DFT results

DFT-r2SCAN gives Cu3VTe3Se [R3m] a largest Pockels coefficient of 0.83 pm/V, a largest n3r of 25.1 pm/V and a largest n3r over the permittivity along the field of 2.44 pm/V.
DFT-r2SCAN gives ZnGaON [Pmc21] a largest Pockels coefficient of 2.10 pm/V, a largest n3r of 23.7 pm/V and a largest n3r over the permittivity along the field of 2.26 pm/V.
r2SCAN and r2SCAN+rVV10 predicts that BaSrMgSb2 [Cmc21] has a largest Pockels coefficient of 1.86 pm/V, a largest n3r of 45.9 pm/V and a largest n3r over the permittivity along the field of 2.90 pm/V.
DFT-r2SCAN gives gugiaite (Ca2BeSi2O7) a largest Pockels coefficient of 0.06 pm/V, a largest n3r of 0.27 pm/V and a largest n3r over the permittivity along the field of 0.03 pm/V.
DFT-r2SCAN gives Ag2Ga2SeS3 [C2] a largest Pockels coefficient of 3.97 pm/V, a largest n3r of 68.0 pm/V and a largest n3r over the permittivity along the field of 7.14 pm/V.
r2SCAN and r2SCAN+rVV10 predicts that SrCaZnAs2 [Cmc21] has a largest Pockels coefficient of 0.64 pm/V, a largest n3r of 16.9 pm/V and a largest n3r over the permittivity along the field of 0.99 pm/V.
DFT-r2SCAN predicts that Ba4Ti11O26 [P1] has a largest Pockels coefficient of 11.3 pm/V, a largest n3r of 117 pm/V and a largest n3r over the permittivity along the field of 2.34 pm/V.
DFT-r2SCAN predicts that GaAl7N8 [Cm] has a largest Pockels coefficient of 2.07 pm/V, a largest n3r of 19.5 pm/V and a largest n3r over the permittivity along the field of 2.11 pm/V.